Computed values

Within PBE, the (111) surface of Pt2Rb [Fd-3m] (alternative termination) is found to have a surface energy σ of 0.54 J m-2.
Within PBE, the (010) surface of SrLi2Ge [Pmmn] is found to have a surface energy σ of 0.62 J m-2.
Within LDA, the (010) surface of Pt2GeSi [P21/m] (3.7 Å film) (remark: doubtful: it includes the strain energy of another functional's geometry) is found to have a surface energy σ of 1.24 J m-2.
Within AM05, the (110) surface of V5S4 [I4/m] (film thickness 12.5 Å) (remark: doubtful: it includes the strain energy of another functional's geometry) is found to have a surface energy σ of 1.05 J m-2.
The (0001) surface of LiTh4Sb2Te3 [R-3m] was studied in r2SCAN+rVV10, where its surface energy σ equals 0.32 J m-2.
The (100) surface of ScTaB2 [Pmn21] (9.4 Å film) was studied in PET-MAD-S 1.6 (machine-learned potential), where its surface energy σ equals 2.95 J m-2.
The (20-21) surface of Au2Ba [P6/mmm] was studied in r2SCAN+rVV10, where its surface energy σ equals 0.83 J m-2.
The (11-20) surface of VTl2CS [P-6m2] (film thickness 3.4 Å) was studied in LDA, where its surface energy σ equals 0.82 J m-2.
Within PBE, the (10-11) surface of RhLa [P6_3/mmc] is found to have a surface energy σ of 0.98 J m-2.
Within r2SCAN+rVV10, the (100) surface of AlZn2CsS4 [Ima2] (alternative termination) (remark: may be polar) is found to have a surface energy σ of 0.64 J m-2.
The (111) surface of molybdenum [Im-3m] (film thickness 3.6 Å) was studied in r²SCAN (remark: doubtful: it includes the strain energy of another functional's geometry), where its surface energy σ equals 3.17 J m-2. In experiments on Mo (Im-3m), the mean surface energy is 1.96 J/m² (solid-vapor, at the melting point).
The (310) surface of PdPtIn [C2/m] was studied in r²SCAN, where its surface energy σ equals 1.18 J m-2.